Computed values

We ran r2SCAN+rVV10 shifted to the HSE06 gap on C4H4IN3 in Cmce and found that its long-wavelength index of refraction is 1.89, its ε_inf is 3.59, its refractive index n (λ = 589 nm) is 1.95, its Δn (long-wavelength limit) is 0.102, its birefringence Δn at 589 nm is 0.113 and its Abbe value is 19.
When Zr2NiP in Amm2 is calculated with DFT (r2SCAN), the L* (CIELAB colour) is 78, the CIELAB a* is -5, the color parameter b* is 8 and the CIELAB chroma is 9.
When a sodium dopant on a magnesium site in Mg2Pb2SnS5 in C2/m (1 in every 6 substituted) is calculated with hybrid DFT (HSE06), the theoretical max. energy gap near E_F is 0.646 eV and the theoretical gap between the highest occupied and lowest unoccupied levels is 0.000 eV.
We ran DFT (r2SCAN) on Hf2CN in R-3m (remark: metallic, and in good metals electrons carry most of the heat) and found that its Wiedemann–Franz electronic thermal conductivity at 300 K is 67 W/(m K), its K/G is 1.33, its longitudinal sound velocity is 6.33 km s⁻¹, its sound velocity v_T (shear mode) is 3.88 km s⁻¹, its Debye sound velocity v_D is 4.29 km s⁻¹, its θ_D is 557 K and its minimal lattice thermal conductivity (k_min) is 1.5 W/(m K).
We ran r2SCAN+rVV10 on Ce2ScI6 in C2/m and found that its in-plane m_h* is 4.0 m₀, its valence band DOS mass is 5.5 m₀, its valence band effective density of states N_v at 300 K is 3.2e+20 cm^-3, its splitting between the top valence band and the next same-spin band is 0.20 eV and its absolute energy difference between the majority- and minority-spin VBMs is 2.84 eV.
We ran DFT (r2SCAN) on Sc2RuSi2 in C2/m and found that its 3d-projected local density of states at the Fermi level per eV per scandium atom is 0.80, its 4d-projected local density of states at the Fermi level per eV per ruthenium atom is 0.53 and its 3p-projected local density of states at the Fermi level per eV per silicon atom is 0.20.
We ran r2SCAN shifted to the HSE06 gap on CsMg3ZnP3 in Pmm2 and found that its refractive index for 589 nm light polarised parallel to the a-axis is 3.01, its index of refraction for b-polarized light (589 nm) is 2.88 and its refractive index n in the crystallographic c direction at λ = 589 nm is 2.87.
When Pu3Sb in Pm-3m is calculated with r2SCAN+rVV10, the L* (CIELAB colour) is 78, the CIELAB a* is 0.00, the color parameter b* is 5 and the CIELAB chroma is 5.